Computed values

| Formula | Symmetry | Method | Remark | Result |
|---|---|---|---|---|
| GaGeAsSe | P3m1 | HSE06 with spin–orbit coupling | - | intrinsic thermopower at 600 K -126 μV K⁻¹; intrinsic thermopower at 900 K -100 μV K⁻¹ |
| Sn<sub>2</sub>AuAs<sub>3</sub> | Cc | HSE06 with spin–orbit coupling | - | thermopower S (undoped, best-conducting direction, 300 K) 20 μV K⁻¹; thermopower S (undoped, best-conducting direction, 600 K) 3 μV K⁻¹; thermopower S (undoped, best-conducting direction, 900 K) -8 μV K⁻¹; 300 K undoped thermopower along the axis of second-highest σ -73 μV K⁻¹; 600 K undoped thermopower along the axis of second-highest σ -93 μV K⁻¹; 900 K undoped thermopower along the axis of second-highest σ -95 μV K⁻¹ |
| Zr3Sn2S8 | C2/m | r²SCAN with spin–orbit coupling | The undoped crystal's own electrons and holes change the coefficient by 10 μV/K or more up to 10¹⁸ per cm³ at 600 K and up to 10¹⁹ at 900 K, and the second set's often at heavier doping and lower temperature too. Those values hang on the gap, and on giving electrons and holes the same relaxation time. r2SCAN usually makes a gap too narrow. HSE06 gives these bands a gap of 1.03 eV | intrinsic thermopower at 600 K 78 μV K⁻¹; intrinsic thermopower at 900 K 90 μV K⁻¹ |
| pyrargyrite Ag<sub>3</sub>SbS<sub>3</sub> | - | r²SCAN with spin–orbit coupling | The undoped crystal's own electrons and holes change the coefficient by 10 μV/K or more up to 10¹⁸ per cm³ at 900 K, and the second set's often at heavier doping and lower temperature too. Those values hang on the gap, and on giving electrons and holes the same relaxation time. r2SCAN usually makes a gap too narrow. HSE06 gives these bands a gap of 1.44 eV | intrinsic thermopower at 600 K -15 μV K⁻¹; intrinsic thermopower at 900 K 15 μV K⁻¹ |
| Cd<sub>3</sub>Se<sub>2</sub>S | Cc | HSE06 with spin–orbit coupling | - | thermopower S (undoped, best-conducting direction, 900 K) -622 μV K⁻¹; 900 K undoped thermopower along the axis of second-highest σ -658 μV K⁻¹; intrinsic S at T = 900 K along the principal axis with the smallest σ -672 μV K⁻¹ |
| HfSiTe | P4/nmm | HSE06 with spin–orbit coupling | - | undoped a-axis Seebeck coefficient at 600 K -3 μV K⁻¹; thermopower S (undoped, c direction, 300 K) -10 μV K⁻¹; thermopower S (undoped, c direction, 600 K) -18 μV K⁻¹; thermopower S (undoped, c direction, 900 K) -22 μV K⁻¹ |
| BaLiGe<sub>2</sub> | Pnma | r²SCAN with spin–orbit coupling | The undoped crystal's own electrons and holes change the coefficient by 10 μV/K or more up to 10²¹ per cm³ at 300 K, up to 10²¹ at 600 K and up to 10²¹ at 900 K, and the second set's often at heavier doping and lower temperature too. Those values hang on the overlap, and on giving electrons and holes the same relaxation time. r2SCAN can close a real gap. HSE06 gives these bands no gap | undoped a-axis Seebeck coefficient at room temperature 5 μV K⁻¹; undoped a-axis Seebeck coefficient at 600 K 10 μV K⁻¹; undoped a-axis Seebeck coefficient at 900 K 15 μV K⁻¹; thermopower S (undoped, b direction, 300 K) -3 μV K⁻¹; thermopower S (undoped, b direction, 600 K) -4 μV K⁻¹; thermopower S (undoped, b direction, 900 K) -5 μV K⁻¹ |
| Ni<sub>4</sub>Ti<sub>2</sub>ZrAs<sub>4</sub> | Pm | r²SCAN with spin–orbit coupling | The undoped crystal's own electrons and holes change the coefficient by 10 μV/K or more up to 10²¹ per cm³ at 300 K, up to 10²¹ at 600 K and up to 10²¹ at 900 K, and the second set's often at heavier doping and lower temperature too. Those values, of which some even have their sign reversed, hang on the overlap, and on giving electrons and holes the same relaxation time. r2SCAN can close a real gap. HSE06 gives these bands no gap | intrinsic thermopower at room temperature -2 μV K⁻¹; intrinsic thermopower at 600 K -2 μV K⁻¹; intrinsic thermopower at 900 K -2 μV K⁻¹ |
| Cu2ZrTeSeS | C2/m | HSE06 with spin–orbit coupling | - | intrinsic thermopower at 600 K 295 μV K⁻¹; intrinsic thermopower at 900 K 216 μV K⁻¹ |
| α-FeP<sub>4</sub> | - | r²SCAN with spin–orbit coupling | The undoped crystal's own electrons and holes change the coefficient by 10 μV/K or more up to 10¹⁸ per cm³ at 900 K, and the second set's often at heavier doping and lower temperature too. Those values hang on the gap, and on giving electrons and holes the same relaxation time. r2SCAN usually makes a gap too narrow | intrinsic S at T = 600 K along the principal axis with the smallest σ -503 μV K⁻¹; intrinsic S at T = 900 K along the principal axis with the smallest σ -421 μV K⁻¹ |
| chalcopyrite MgGeAs<sub>2</sub> | - | r²SCAN with spin–orbit coupling | - | intrinsic thermopower at 600 K -537 μV K⁻¹; intrinsic thermopower at 900 K -278 μV K⁻¹ |
| SnMg<sub>2</sub>SiAs<sub>4</sub> | I-4 | HSE06 with spin–orbit coupling | - | intrinsic thermopower at 900 K -420 μV K⁻¹ |
| CsMo3S3 | P63/m | HSE06 with spin–orbit coupling | - | undoped a-axis Seebeck coefficient at room temperature 17 μV K⁻¹; undoped a-axis Seebeck coefficient at 600 K 15 μV K⁻¹; undoped a-axis Seebeck coefficient at 900 K -4 μV K⁻¹; thermopower S (undoped, c direction, 300 K) 0 μV K⁻¹; thermopower S (undoped, c direction, 600 K) -2 μV K⁻¹; thermopower S (undoped, c direction, 900 K) -2 μV K⁻¹ |
| BaAgSb | P63/mmc | r²SCAN with spin–orbit coupling | The undoped crystal's own electrons and holes change the coefficient by 10 μV/K or more up to 10¹⁸ per cm³ at 300 K, up to 10¹⁹ at 600 K and up to 10¹⁹ at 900 K, and the second set's often at heavier doping and lower temperature too. Those values hang on the gap, and on giving electrons and holes the same relaxation time. r2SCAN usually makes a gap too narrow. HSE06 gives these bands a gap of 0.33 eV | intrinsic thermopower at room temperature 68 μV K⁻¹; intrinsic thermopower at 600 K 16 μV K⁻¹; intrinsic thermopower at 900 K 15 μV K⁻¹ |
| HfCu<sub>4</sub>Te<sub>4</sub> | I-42m | HSE06 with spin–orbit coupling | - | intrinsic thermopower at 900 K -72 μV K⁻¹ |
| InS | R-3m | r²SCAN with spin–orbit coupling | - | intrinsic thermopower at 600 K -406 μV K⁻¹; intrinsic thermopower at 900 K -276 μV K⁻¹ |
| ordered Bi<sub>2</sub>Te<sub>2.5</sub>S<sub>0.5</sub> | Cm | r²SCAN with spin–orbit coupling | The undoped crystal's own electrons and holes change the coefficient by 10 μV/K or more up to 10¹⁹ per cm³ at 300 K, up to 10²⁰ at 600 K and up to 10²⁰ at 900 K, and the second set's often at heavier doping and lower temperature too. Those values, of which some even have their sign reversed, hang on the gap, and on giving electrons and holes the same relaxation time. r2SCAN usually makes a gap too narrow. HSE06 gives these bands a gap of 0.04 eV | thermopower S (undoped, best-conducting direction, 300 K) -25 μV K⁻¹; thermopower S (undoped, best-conducting direction, 600 K) -19 μV K⁻¹; thermopower S (undoped, best-conducting direction, 900 K) -20 μV K⁻¹; 300 K undoped thermopower along the axis of second-highest σ -24 μV K⁻¹; 600 K undoped thermopower along the axis of second-highest σ -31 μV K⁻¹; 900 K undoped thermopower along the axis of second-highest σ -34 μV K⁻¹ |
| As<sub>2</sub>Se<sub>2</sub>S | R3m | HSE06 with spin–orbit coupling | - | intrinsic thermopower at 600 K -240 μV K⁻¹; intrinsic thermopower at 900 K -171 μV K⁻¹ |
| BiPdHo | F-43m | r²SCAN with spin–orbit coupling | The undoped crystal's own electrons and holes change the coefficient by 10 μV/K or more up to 10¹⁹ per cm³ at 300 K, up to 10²⁰ at 600 K and up to 10²⁰ at 900 K, and the second set's often at heavier doping and lower temperature too. Those values, of which some even have their sign reversed, hang on the gap, and on giving electrons and holes the same relaxation time. In the DFT code and without spin-orbit coupling, HSE06 gives these bands a gap of 0.15 eV | intrinsic thermopower at room temperature -39 μV K⁻¹; intrinsic thermopower at 600 K -41 μV K⁻¹; intrinsic thermopower at 900 K -43 μV K⁻¹ |
| Sr2Bi2O2Te3 | C2/m | r²SCAN with spin–orbit coupling | The undoped crystal's own electrons and holes change the coefficient by 10 μV/K or more up to 10¹⁹ per cm³ at 900 K, and the second set's often at heavier doping and lower temperature too. Those values hang on the gap, and on giving electrons and holes the same relaxation time. r2SCAN usually makes a gap too narrow. HSE06 gives these bands a gap of 0.84 eV | 600 K undoped thermopower along the axis of second-highest σ 424 μV K⁻¹; 900 K undoped thermopower along the axis of second-highest σ 299 μV K⁻¹; intrinsic S at T = 600 K along the principal axis with the smallest σ 595 μV K⁻¹ |
| MgHgTe2 | R3m | r²SCAN with spin–orbit coupling | The undoped crystal's own electrons and holes change the coefficient by 10 μV/K or more up to 10¹⁸ per cm³ at 600 K and up to 10¹⁹ at 900 K, and the second set's often at heavier doping and lower temperature too. Those values, of which some even have their sign reversed, hang on the gap, and on giving electrons and holes the same relaxation time. r2SCAN usually makes a gap too narrow. HSE06 gives these bands a gap of 0.74 eV | undoped a-axis Seebeck coefficient at room temperature -411 μV K⁻¹; undoped a-axis Seebeck coefficient at 600 K -246 μV K⁻¹; undoped a-axis Seebeck coefficient at 900 K -174 μV K⁻¹; thermopower S (undoped, c direction, 300 K) -663 μV K⁻¹; thermopower S (undoped, c direction, 600 K) -325 μV K⁻¹; thermopower S (undoped, c direction, 900 K) -214 μV K⁻¹ |
| In<sub>2</sub>Te<sub>2</sub>S | C2/m | HSE06 with spin–orbit coupling | - | intrinsic thermopower at 900 K -510 μV K⁻¹ |
| Sn<sub>2</sub>Zn<sub>2</sub>SbP<sub>3</sub> | C2 | r²SCAN with spin–orbit coupling | The undoped crystal's own electrons and holes change the coefficient by 10 μV/K or more up to 10¹⁸ per cm³ at 900 K, and the second set's often at heavier doping and lower temperature too. Those values hang on the gap, and on giving electrons and holes the same relaxation time. r2SCAN usually makes a gap too narrow. HSE06 gives these bands a gap of 1.00 eV | thermopower S (undoped, best-conducting direction, 600 K) -132 μV K⁻¹; thermopower S (undoped, best-conducting direction, 900 K) -84 μV K⁻¹; 600 K undoped thermopower along the axis of second-highest σ -312 μV K⁻¹; 900 K undoped thermopower along the axis of second-highest σ -188 μV K⁻¹; intrinsic S at T = 600 K along the principal axis with the smallest σ -469 μV K⁻¹; intrinsic S at T = 900 K along the principal axis with the smallest σ -272 μV K⁻¹ |
| Sb<sub>2</sub>TeSe<sub>2</sub> | R-3m | HSE06 with spin–orbit coupling | - | undoped a-axis Seebeck coefficient at room temperature -321 μV K⁻¹ |